At the r2SCAN level, RbGdN4H8 (C2/c) shows an energy above the convex hull of 0.0 meV per atom, a cohesive energy of 3.64 eV/atom and a mass density of 3.06 g/cm^3.
According to r²SCAN+U, U3Ba4NaO12 (Im-3m) has an energy above the convex hull of 0.0 meV per atom and a mass density of 7.26 g/cm^3.
As measured, NaMnSb (P4/nmm) has a density of 4.39 g/cm³ (Cu2Sb type, measured density). At the r2SCAN level, NaMnSb (P4/nmm) shows an energy above the convex hull of 0.0 meV per atom, a cohesive energy of 2.80 eV/atom, a mass density of 4.47 g/cm^3 and a DFT+SOC formation energy of -0.516 eV/atom.
According to r2SCAN, MgY6Si2Se14 (P3) has an energy above the convex hull of 20 meV per atom, a cohesive energy of 4.77 eV/atom and a mass density of 5.16 g/cm^3.